First-principles data

- Rb2H2Se (C2/c), with the lattice vectors of Rb2H2Te: DFT (PBEsol) lowest optical phonon frequency at Γ (imaginary shown as negative) -133.6 cm⁻¹, one-third of the trace of the high-frequency dielectric tensor 3.426, orientationally averaged refractive index in the long-wavelength limit 1.851
- CaCoCrWSe6 (P-1): r2SCAN meta-GGA density 6.03 g/cc, decomposition energy (negative if stable) 86 meV/atom, E_coh per atom 4.20 eV atom⁻¹
- Na5Nd4Ge4O16F (I-4): r2SCAN meta-GGA B0 92 GPa
- GaAlF6 (R-3), Mg on Ga's site: HSE06 hybrid DFT (remark: further charges may be stable) acceptor ionization energy (-1/0) 1.23 eV, (-1/0) defect level below the bottom of the conduction band 7.69 eV
- ZrW4O12 (P21/c): r2SCAN+rVV10 density 8.44 g/cc, decomposition energy (negative if stable) 130 meV/atom, E_coh per atom 6.75 eV atom⁻¹
- In2MnMoO6 (R3): DFT (PBEsol) density of electronic states g(E) within roughly 0.4 eV on either side of the Fermi level 0.323 states/eV per atom, near-EF spin polarization 79.44 %, maximum local spin moment 4.254 μ_B
- V2B3 (Cmcm), (111) face: the study of adsorption in HSE06+D4 (starting from r2SCAN's structures) ΔE_H* (HSE06+D4) -1.004 eV
- Sc4SSe3Te2 (R3m), with the lattice vectors of In4SSe3Te2: vdW-DF computed min. direct gap 1.270 eV
- KCmSiSe4 (P21): r2SCAN+rVV10 K 3p orbital occupancy per atom 6.0, centroid of the occupied K 3p PDOS (E_VBM = 0) -13.27 eV, occupation number n_6d per Cm atom 1.8, occupation number n_5f per Cm atom 7.1, mean energy of filled Cm 5f states referenced to the top of the valence band -2.63 eV, Si 3p orbital occupancy per atom 2.3
- Fe3MoAl2 (P3m1): DFT (PBEsol) density of electronic states g(E) within roughly 0.4 eV on either side of the Fermi level 0.778 states/eV per atom, near-EF spin polarization -5.34 %, Hill shear modulus 70.11 GPa, Young's modulus (Voigt–Reuss–Hill average) 186.2 GPa, highest Gamma-point phonon wavenumber of the calculated cell 442.1 cm⁻¹, maximum local spin moment 2.108 μ_B
- Ni2V2O7 (P21/c), (010) face: r2SCAN+rVV10 (remark: about 0.3 eV less on a face of like energy) surface ionization energy (IE) calculated with a semilocal XC functional 7.66 eV, semilocal electron affinity χ = E_vac − EC 5.66 eV
- La2Ir3PdSi4 (P-4m2): DFT (PBEsol) lowest optical phonon frequency at Γ (imaginary shown as negative) 73.66 cm⁻¹
- InTaO4 (Cmmm), +1.5% shear deformation between [010] and [100]: r2SCAN+D3(BJ)-ATM lowest optical phonon frequency at Γ (imaginary shown as negative) 29.25 cm⁻¹, one-third of the trace of the high-frequency dielectric tensor 4.587, orientationally averaged refractive index in the long-wavelength limit 2.142
- CaP (P-6m2): r2SCAN meta-GGA (remark: without LO-TO splitting) highest Γ-point phonon frequency 332 cm⁻¹
- Ca6ZrS8 (Fm-3m): r2SCAN meta-GGA shear modulus of elasticity 37 GPa, elastic modulus 91 GPa
- FeHfSbO6 (P42nm): r2SCAN+U electron DOS effective mass 7.5 mₑ, effective DOS Nc (T = 300 K) 5.2e+20 per cm³, E(next same-spin CB) − E(lowest CB) 0.11 eV, hole effective mass 1.9 mₑ, hole density-of-states effective mass 1.8 mₑ, 300 K effective density of valence-band states NV 6.3e+19 per cm³